Sn3BaCs4Se9 (R3, rhombohedral); r²SCAN+rVV10; mean Bader basin volume (Cs) 40.1 Å³; mean Bader basin volume (Ba) 28.4 Å³; mean Bader basin volume (Sn) 21.4 Å³; mean Bader basin volume (Se) 40.1 Å³
Ni10CaSr (Pmmm, orthorhombic); r2SCAN; mean Bader basin volume (Sr) 16.0 Å³; mean Bader basin volume (Ca) 12.2 Å³; mean Bader basin volume (Ni) 13.7 Å³
CsTlInCl3 (C2/m); r²SCAN+rVV10; mean Bader basin volume (Cs) 38.1 Å³; mean Bader basin volume (Tl) 31.5 Å³; mean Bader basin volume (In) 28.1 Å³; mean Bader basin volume (Cl) 33.3 Å³
MnAgOTe (P4/nmm, tetragonal); r2SCAN; mean Bader basin volume (Ag) 21.6 Å³; mean Bader basin volume (Mn) 11.3 Å³; mean Bader basin volume (O) 14.4 Å³; mean Bader basin volume (Te) 32.3 Å³
ZrPt3Al2 (P63/mmc); r2SCAN; mean Bader basin volume (Zr) 13.3 Å³; mean Bader basin volume (Pt) 24.2 Å³; mean Bader basin volume (Al) 5.5 Å³
Al2CoMn (P4/mmm, tetragonal); r2SCAN; mean Bader basin volume (Mn) 15.8 Å³; mean Bader basin volume (Co) 19.0 Å³; mean Bader basin volume (Al) 7.4 Å³
Rb3Na2NpO6 (C2/m); r2SCAN; mean Bader basin volume (Rb) 23.3 Å³; mean Bader basin volume (Na) 8.9 Å³; mean Bader basin volume (Np) 13.4 Å³; mean Bader basin volume (O) 16.8 Å³
Rh5MnNb4 (P4/mmm, tetragonal); r2SCAN; mean Bader basin volume (Nb) 13.6 Å³; mean Bader basin volume (Mn) 10.7 Å³; mean Bader basin volume (Rh) 17.6 Å³
Pb5GeCl12 (C2/m, monoclinic); r²SCAN+rVV10; mean Bader basin volume (Pb) 24.5 Å³; mean Bader basin volume (Ge) 17.0 Å³; mean Bader basin volume (Cl) 32.1 Å³
δ′-dititanium nitride; r2SCAN; mean Bader basin volume (Ti) 12.9 Å³; mean Bader basin volume (N) 11.9 Å³
Ag7Al2 (P-3m1); r2SCAN; mean Bader basin volume (Ag) 18.2 Å³; mean Bader basin volume (Al) 11.7 Å³
Ce4N2Se3 (C2/c, monoclinic); r2SCAN; mean Bader basin volume (Ce) 21.0 Å³; mean Bader basin volume (N) 16.4 Å³; mean Bader basin volume (Se) 34.0 Å³
C18H22N4O4 (P-1); r²SCAN+rVV10; mean Bader basin volume (C) 8.8 Å³; mean Bader basin volume (H) 5.8 Å³; mean Bader basin volume (O) 17.8 Å³; mean Bader basin volume (N) 13.9 Å³
Fe5Nb (F-43m, cubic); r2SCAN; mean Bader basin volume (Nb) 14.4 Å³; mean Bader basin volume (Fe) 12.6 Å³
Ruddlesden–Popper Sn2Ba3O7; r2SCAN; mean Bader basin volume (Ba) 23.0 Å³; mean Bader basin volume (Sn) 9.6 Å³; mean Bader basin volume (O) 13.9 Å³
PaPtMnO6 (C2/c, monoclinic); r2SCAN; mean Bader basin volume (Mn) 8.3 Å³; mean Bader basin volume (Pt) 12.4 Å³; mean Bader basin volume (Pa) 15.4 Å³; mean Bader basin volume (O) 11.9 Å³
Rb2CsAsCl6 (P2_1/c, monoclinic); r²SCAN+rVV10; mean Bader basin volume (Cs) 38.6 Å³; mean Bader basin volume (Rb) 28.6 Å³; mean Bader basin volume (As) 14.0 Å³; mean Bader basin volume (Cl) 34.7 Å³
Ni8Co2Mn (C2/m, monoclinic); r2SCAN; mean Bader basin volume (Mn) 10.0 Å³; mean Bader basin volume (Co) 10.4 Å³; mean Bader basin volume (Ni) 11.0 Å³
LaTi2Fe9 (R-3m); r2SCAN; mean Bader basin volume (La) 19.3 Å³; mean Bader basin volume (Ti) 11.6 Å³; mean Bader basin volume (Fe) 14.4 Å³
Bi3SrBa4O12 (Im-3m, cubic); r2SCAN; mean Bader basin volume (Ba) 24.8 Å³; mean Bader basin volume (Sr) 14.4 Å³; mean Bader basin volume (Bi) 12.9 Å³; mean Bader basin volume (O) 15.0 Å³
Zr2NiNaF11 (C2/m, monoclinic); r²SCAN+U; mean Bader basin volume (Na) 8.3 Å³; mean Bader basin volume (Ni) 9.0 Å³; mean Bader basin volume (Zr) 9.5 Å³; mean Bader basin volume (F) 15.6 Å³
YEr2Tl3Se6 (C2/m, monoclinic); r²SCAN+rVV10; mean Bader basin volume (Tl) 30.2 Å³; mean Bader basin volume (Er) 15.7 Å³; mean Bader basin volume (Y) 15.2 Å³; mean Bader basin volume (Se) 33.4 Å³
Ta3NbC4 (Cmmm); r2SCAN; mean Bader basin volume (Ta) 10.7 Å³; mean Bader basin volume (Nb) 10.8 Å³; mean Bader basin volume (C) 11.6 Å³
Fr2KGaCl6 (Fm-3m); r²SCAN+rVV10; mean Bader basin volume (Fr) 42.5 Å³; mean Bader basin volume (K) 19.2 Å³; mean Bader basin volume (Ga) 8.9 Å³; mean Bader basin volume (Cl) 31.6 Å³
C5H4AgF3N2O3S (C2/c); r²SCAN+rVV10; mean Bader basin volume (Ag) 18.8 Å³; mean Bader basin volume (C) 9.0 Å³; mean Bader basin volume (O) 17.2 Å³; mean Bader basin volume (N) 11.5 Å³; mean Bader basin volume (H) 5.6 Å³; mean Bader basin volume (S) 4.7 Å³
AlCuPtNi (F-43m, cubic); r2SCAN; mean Bader basin volume (Ni) 12.9 Å³; mean Bader basin volume (Pt) 22.0 Å³; mean Bader basin volume (Cu) 10.5 Å³; mean Bader basin volume (Al) 5.2 Å³
Pd4ScLa2Si3 (P-4m2, tetragonal); r2SCAN; mean Bader basin volume (La) 21.5 Å³; mean Bader basin volume (Sc) 11.5 Å³; mean Bader basin volume (Pd) 21.5 Å³; mean Bader basin volume (Si) 17.4 Å³
palladium iodate (Pbca, orthorhombic); r²SCAN+rVV10; mean Bader basin volume (Pd) 16.7 Å³; mean Bader basin volume (I) 15.8 Å³; mean Bader basin volume (O) 13.5 Å³
SnNbTe2 (P-6m2); r²SCAN+rVV10; mean Bader basin volume (Sn) 33.8 Å³; mean Bader basin volume (Nb) 15.8 Å³; mean Bader basin volume (Te) 31.5 Å³
AlZn2CuTe4 (I-42m, tetragonal); r²SCAN+rVV10; mean Bader basin volume (Cu) 17.0 Å³; mean Bader basin volume (Zn) 16.8 Å³; mean Bader basin volume (Al) 8.6 Å³; mean Bader basin volume (Te) 40.4 Å³
PaTlRb2Te4 (P2/m, monoclinic); r²SCAN+rVV10; mean Bader basin volume (Rb) 30.8 Å³; mean Bader basin volume (Tl) 32.0 Å³; mean Bader basin volume (Pa) 22.9 Å³; mean Bader basin volume (Te) 49.8 Å³
Sn4BiLa3O14 (R-3m, rhombohedral); r2SCAN; mean Bader basin volume (La) 18.0 Å³; mean Bader basin volume (Bi) 17.8 Å³; mean Bader basin volume (Sn) 10.2 Å³; mean Bader basin volume (O) 13.8 Å³